{"compound": "AgMgInSe3", "space_group": "Cm, monoclinic", "method": "HSE06 + spin-orbit coupling", "relaxation-time-normalized electrical conductivity of the undoped crystal along its most conductive axis at 900 K [×10¹⁸ per Ω m s]": 0.0061, "undoped electrical conductivity normalised by relaxation time τ (second principal axis, 900 K) [×10¹⁸ per Ω m s]": 0.0036, "intrinsic conductivity per relaxation time σ/τ at 900 K along the least conductive axis [×10¹⁸ per Ω m s]": 0.0030}
{"compound": "SrCa2Te3", "space_group": "P-3m1, trigonal", "method": "r2SCAN + spin-orbit coupling", "σ_aa/τ at zero doping and T = 900 K [×10¹⁸ per Ω m s]": 0.00022, "σ_cc/τ at zero doping and T = 900 K [×10¹⁸ per Ω m s]": 0.00022}